Simulation summary

MgCd₂Zn₄O₇ (Cm), -0.5% biaxial strain in the (001) plane / HSE06 hybrid DFT / minimum optical phonon frequency ω_min at the Γ point (imaginary modes negative) 60.08 1/cm
Mg₄LaGa₃ (P4/mmm), neutral Ga monovacancy (9-fold site), 32-atom cell / r2SCAN meta-GGA / maximum host-atom displacement 0.241 angstrom
Mg2SiSe4 (Pnma), interstitial Se, in the growth that favours it most / r2SCAN with HSE06 band edges / defect formation energy at mid-gap 1.64 eV
SiB₂O₅ (C2), temperature: 300 / HSE06 hybrid DFT / BTE-calculated κ_latt in the direction of easiest heat flow at 300 K (DFT-HSE06) 48.05 W/m·K / κL,avg (300 K, isotopically pure, BTE, HSE06) 38.31 W/m·K / 4-phonon scattering normalised by total scattering for heat-transporting modes at 300 K (phonon Boltzmann equation, HSE06 hybrid DFT) 6.9 % / phonon MFP at 50% of cumulative κL at 300 K from the HSE06 Boltzmann transport equation 134.5 nm / aa component of the lattice thermal conductivity tensor at 300 K (phonon Boltzmann equation, DFT-HSE06) 39.41 W/m·K / κ_lat along the b axis at 300 K from the phonon Boltzmann equation in HSE06 26.66 W/m·K